Computed values

Within PBEsol, Sn3S2Se [P-3m1, trigonal] is found to have a unit cell volume of 146.6 Å³, a number of atoms in the cell of 6 and a volume per atom of 24.43 Å³.
Within r2SCAN, Ti2NP [R3m, rhombohedral] is found to have a unit cell volume (hexagonal axes) of 145.6 Å³, a number of atoms in the cell of 12 and a volume per atom of 12.14 Å³.
Within PBEsol, wulfenite (lead molybdate) is found to have a volume of the unit cell of 352.6 Å³ and a number of atoms in the cell of 24.
Within HISS, Fe3Ni4Ga [P4/mmm, tetragonal] (remark: doubtful: it relaxed to a cell whose proportions differ from the given one's by over 8%) is found to have a cell volume V of 95.50 Å³ and a number of formula units Z of 1.
Sc3FeSi3 [Pnma] was studied in PBE, where its unit cell volume (Z = 4) equals 465.4 Å³.
Within PBE, LiPdRhF6 [P-31c, trigonal] is found to have a unit cell volume (18 atoms) of 223.2 Å³.
Rb2AgNbS4 [Fddd] was studied in r2SCAN, where its cell volume equals 1930 Å³ and its number of formula units Z equals 8.
Pb2HfSnO6 [Fm-3m] was studied in PBEsol, where its conventional cell volume equals 547.0 Å³, its number of atoms in the cell equals 40 and its volume per atom equals 13.68 Å³.
Be2GeSiAs2P2 [P1] was studied in PBEsol, where its cell volume equals 144.7 Å³ and its number of formula units Z equals 1.
Within GFN1-xTB (tight binding), TiVNb16 [C2/m, monoclinic] is found to have a cell volume (36 atoms) of 652.1 Å³.
Within r²SCAN+rVV10, CsYO2 [P63/mmc, hexagonal] is found to have a conventional cell volume (Z = 2) of 145.7 Å³.
HfTaC2 [P4/mmm] was studied in LDA, where its conventional cell volume equals 45.20 Å³ and its number of atoms in the cell equals 4.
Ca6SnS8 [Fm-3m, cubic] was studied in TM, where its unit cell volume equals 1440 Å³ and its number of atoms in the cell equals 60.
Within SevenNet-0 (machine-learned potential), MoFeNi2P2 [Amm2] is found to have a conventional cell volume of 423.7 Å³ and a number of formula units Z of 6.
Ca2Al2SiGeO8F2 [C2, monoclinic] was studied in MS1, where its cell volume V equals 360.7 Å³ and its number of atoms in the cell equals 32.
Within r²SCAN+rVV10, Tl2MgSiSe4 [I-42m, tetragonal] is found to have a unit cell volume of 419.5 Å³, a number of formula units Z of 2 and a volume per atom of 26.22 Å³.
IrSe2 [R-3m] was studied in LDA, where its cell volume V (hexagonal axes, 9 atoms) equals 182.5 Å³.
PbHfSb2S2 [P4mm, tetragonal] was studied in PET-MAD-S 1.6 (machine-learned potential), where its conventional cell volume (6 atoms) equals 147.3 Å³.
Within PET-OMAD-S (machine-learned potential), InAl3PAs3 [Pm] is found to have a unit cell volume of 187.4 Å³ and a number of formula units Z of 1.
Cd3Zn3S2Se4 [P3m1, trigonal] was studied in r2SCAN, where its unit-cell volume equals 293.9 Å³ and its number of formula units Z equals 1.
Within PET-OMAD-S (machine-learned potential), Ta3NbC2N2 [Pmm2, orthorhombic] is found to have a volume of the conventional unit cell (8 atoms) of 87.69 Å³ and a volume per atom of 10.96 Å³.
Within r2SCAN, barium superoxide [C2/c, monoclinic] is found to have a cell volume V (Z = 4) of 289.0 Å³ and a volume per atom of 14.45 Å³.
Within PBEsol, InGaAs2 [Pmc21, orthorhombic] is found to have a conventional cell volume of 202.4 Å³ and a number of formula units Z of 2.
Pr2GdNSe3 [Pnma, orthorhombic] was studied in PBE+U, where its volume of the conventional unit cell equals 720.4 Å³ and its number of atoms in the cell equals 28.